Simulation summary

| compound | symmetry | system | experimental value | functional | remark | result |
|---|---|---|---|---|---|---|
| Mg2Pd2In | R-3m | - | - | DFT-r2SCAN | - | V_zz(Mg) 0.35 ×10²¹ V/m²; (V_xx − V_yy)/V_zz at the Mg site 0.00; size of the Mg NMR quadrupolar coupling C_Q 1.70 MHz; highest NQR transition frequency for Mg 0.510 MHz; V_zz(Pd) -4.91 ×10²¹ V/m²; (V_xx − V_yy)/V_zz at the Pd site 0.00 |
| VPb2I6 | C2/m | - | - | r2SCAN+rVV10 | - | formation enthalpy -1.02 eV atom⁻¹ |
| LiAcOI2 | P4/nmm, No. 129 | - | - | DFT-HSE06 | - | computed minimum direct band gap 4.26 eV; computed band gap with SOC 3.91 eV; computed E_g^dir (with SOC) 3.91 eV |
| Ba4Zr3TiO12 | I4mm | (100) surface, ending in Ba4O4 over Zr3TiO8, from the bulk band edges | - | DFT-HSE06 | - | surface ionization potential (IP) 4.39 eV |
| YP5O14 | C2/c, No. 15 | point defect N_O, site 8f at 0.24 0.24 0.64 | - | r2SCAN with HSE06 band edges | further charges may be stable | acceptor ionization energy (0/−) 2.18 eV; E_c − ε(0/−) 5.32 eV |
| AgSbGa2S5 | - | two-dimensional (2D) nanosheet, +1% biaxial strain in its plane | - | PET-OMat-S (machine-learned potential) | - | strain energy 1.039 meV/atom; average in-plane stress (tensile positive) 1.211 N/m |
| Nb4Ru | C2/m | - | - | DFT-r2SCAN | - | formation enthalpy -0.15 eV atom⁻¹ |
| YbAl3 | Pm-3m | (111) surface, 9.7 Å film | - | DFT-r2SCAN | - | WF 3.66 eV |
| HfO2 | - | Ni_i diffusion, monoclinic, q = 0 | - | DFT-r2SCAN | this method missed its lab check | activation energy for migration in the (1 0 0) plane 1.83 eV |
| SrLaAgS3 | P21/m, No. 11 | - | - | r2SCAN+rVV10 shifted to the HSE06 gap | - | computed E_onset − E_g 0.31 eV; direct absorption edge (α = 10 μm⁻¹) 3.33 eV; direct absorption coefficient at 589 nm 0.00 per μm; theoretical maximum power conversion efficiency of a 0.5 μm thick solar cell from direct absorption 10.8 % |
| Cu2Zn2MnSnO6 | Pm, No. 6 | - | - | r2SCAN+U | - | K_0 134 GPa |
| NiPd6Zn2 | P42/mnm, No. 136 | - | - | DFT-r2SCAN | - | magnetisation μ_0M 0.12 T; spin polarization P at the Fermi energy -41 % |
| roquesite (CuInS2) | - | - | a = 5.51 Å (chalcopyrite), density = 4.75 g/cm³ (chalcopyrite) | DFT-r2SCAN | - | lattice parameter a 5.521 Å; cell parameter along the c axis 11.13 Å; ρ 4.748 g/cm3; average nearest-neighbor distance ⟨d_NN⟩ 2.356 Å |
| Pd5Se4 | P21/c, No. 14 | - | - | DFT-r2SCAN | - | Pd 4d electron count per atom (filled states) 9.1; occupied Pd 4d band center relative to the Fermi level -3.07 eV; Se 4p electron count per atom (filled states) 4.3; occupied Se 4p band center relative to the Fermi level -3.89 eV |
| Tl6CdCl8 | Fm-3m, No. 225 | - | - | DFT-HSE06 | - | computed energy gap 3.25 eV |
| NbMo | Imma, No. 74 | - | - | DFT-HSE06 | - | average DOS within approximately ±0.4 eV of the Fermi level 0.593 states/eV per atom |
| Ca2CoWO6 | C2/m, No. 12 | - | - | r2SCAN+U | - | energy above the hull (EAH) 26 meV/atom; ρ 5.92 g/cm3 |
| Cd4SnS5 | I4/mmm | - | - | DFT-PBEsol | - | lowest ω_opt(Γ) (< 0 if imaginary) 40.28 cm⁻¹ |
| C12H10Br2O3 | P-1, No. 2 | - | - | r2SCAN + spin-orbit coupling | - | valence-band spin-splitting energy 0.00 meV; VB spin-splitting coefficient α 0.00 eV Å; CB spin splitting 0.00 meV; conduction band spin splitting parameter α_c 0.00 eV Å |
| Ca2PdO4 | Pbam, No. 55 | at 600 K | - | DFT-r2SCAN | - | median MFP of heat-carrying phonons 12 nm; median heat-carrier speed 3.5 km s⁻¹; κ-weighted median phonon relaxation time 3.2 ps |
| LaPt2Au4 | I4/mmm, No. 139 | - | - | DFT-r2SCAN | - | C_abs/V of a small sphere in water (400–700 nm) 19 μm²/μm³; C_abs/V of a small sphere in water (700–1350 nm) 4.3 μm²/μm³ |
| Tl2BiP2S7 | C2/c, No. 15 | on the r2SCAN+rVV10 structure | - | LC-ωPBE | - | computed minimum direct band gap 7.32 eV |
| V2Co3Pt | Cmmm, No. 65 | - | - | DFT-r2SCAN | - | V_zz(V) 1.47 ×10²¹ V/m²; (V_xx − V_yy)/V_zz at the V site 0.51; size of the V NMR quadrupolar coupling C_Q 1.85 MHz; highest NQR transition frequency for V 0.386 MHz |
| WNiRh6 | C2/m, No. 12 | - | - | DFT-r2SCAN | - | Ni spin moment magnitude (with SOC) 0.48 Bohr magnetons; total spin mag. moment incl. SO coupling 0.53 μB per formula unit |